Computed values

With r²SCAN, we obtain for La2Au6Ga [P-3m1, #164] a ρλ figure of merit along the worst transport axis of 17.7 ×10⁻¹⁶ Ω m².